Calculated properties

crystal	space group	functional	excess of the RPA's formation energy over the functional's [eV per atom]
calcite-type FeBO3	R-3c, No. 167	derived from r2SCAN and from the RPA on formation and cohesion (on r2SCAN's orbitals)	-0.035